Computed values

Within DFT (r2SCAN), Co₈NbW₃ in P4̄m2 is found to have a volume of the conventional unit cell of 149.9 Å³, a number of atoms in the cell of 12 and a volume per atom of 12.50 Å³. Ge₄SSe₃ in P4/mmm was studied in DFT (PBEsol), where its volume of the conventional unit cell equals 167.3 Å³ and its number of formula units Z equals 1. Ca₃Cl₈In₂ in C2/m was studied in r2SCAN+rVV10, where its volume of the conventional unit cell (26 atoms) equals 817.4 Å³. Within DFT (PBE), CoWN2 in P63/mmc is found to have a volume of the conventional unit cell of 77.60 Å³ and a number of atoms in the cell of 8. Within MACE-MPA-0 (machine-learned potential), AuGa in Pnma is found to have a volume of the conventional unit cell (8 atoms) of 149.1 Å³ and a volume per atom of 18.63 Å³. TiVO4 in I41md was studied in PET-OMat-S (machine-learned potential), where its volume of the conventional unit cell (Z = 4) equals 252.1 Å³ and its volume per atom equals 10.50 Å³. Within MS2, ordered Hf₀.₂₅Zr₀.₇₅N in Pm3̄m is found to have a volume of the conventional unit cell (8 atoms) of 94.48 Å³. AlFe in Cmcm was studied in DFT (r2SCAN), where its volume of the conventional unit cell equals 104.1 Å³ and its number of atoms in the cell equals 8. STi in P6̄m2 was studied in DFT (r2SCAN), where its volume of the conventional unit cell equals 29.70 Å³ and its number of formula units Z equals 1. CaSi₃Th in Cmcm was studied in r2SCAN+rVV10, where its volume of the conventional unit cell equals 427.4 Å³, its number of formula units Z equals 4 and its volume per atom equals 21.37 Å³. CdGa₂O₂ in Cmc2₁ was studied in DFT (r2SCAN), where its volume of the conventional unit cell equals 393.2 Å³ and its number of formula units Z equals 4. Cu₂NbO₁₁Ta₃ in Cc was studied in r2SCAN+U, where its volume of the conventional unit cell equals 835.7 Å³ and its number of formula units Z equals 4.